{"compound": "CsRbIn2Cl8", "space_group": "I-4", "method": "r²SCAN+rVV10", "E_above_hull [meV/atom]": 52, "E_coh [eV atom⁻¹]": 3.21, "theoretical density [g/cm3]": 3.08}
{"compound": "Cs2LiAg3F12", "space_group": "R-3", "method": "r²SCAN", "electron mass m* in the basal (ab) plane [m₀]": 28, "electron effective mass along c [m₀]": 6.4}
{"compound": "RuxCr1−xSi (x = 0.5)", "space_group": "P213, #198", "system": "statistically disordered mixed crystal", "method": "r²SCAN", "mixing energy [meV/atom]": -19.1, "mixing enthalpy interaction parameter [eV per shared site]": -0.152, "theoretical density [g/cm3]": 6.83, "excess volume relative to Vegard's law [%]": 0.3}
{"compound": "Cs2 H2 Po1", "space_group": "C2/c, #15", "method": "r²SCAN shifted to the HSE06 gap + spin-orbit coupling", "long-wavelength index of refraction": 2.02, "electronic part of the relative permittivity (εel)": 4.10, "real part of the complex refractive index at 589 nm": 2.21, "Δn (long-wavelength limit)": 0.028, "birefringence Δn at 589 nm": 0.045, "Abbe number Vd": 6.0}